Simulation summary

K14Mg13ZnH16F26 [P-42m], carriers: holes by HSE06 with spin-orbit coupling where it matters, averaged at 300 K, over all directions -> average effective mass of holes with the HSE06 hybrid functional 0.82 m_0
Fe7Te2I10 [C2/m] by r2SCAN+U+rVV10, by a search for non-collinear orders -> M_tot (noncollinear) 0.00 μB per formula unit
chalcopyrite MgGeAs2, Ti(Mg), 1/8 substitution by GW (G₀W₀@r2SCAN) (remark: doubtful) -> computed largest gap near EF 0.769 eV
KGaAsH [P3m1] by r2SCAN -> electric field gradient Vzz at H 0.81 ×10²¹ V/m², EFG asymmetry parameter η at the H site 0.00, abs(CQ) for H 0.056 MHz, highest pure quadrupole resonance frequency of hydrogen 0.042 MHz